r2SCAN run on tetragonal La2HfPd9 in P4/mmm finished: Bader volume averaged over La sites = 18.0 Å³, Bader volume averaged over Hf sites = 12.7 Å³, Bader volume averaged over Pd sites = 18.0 Å³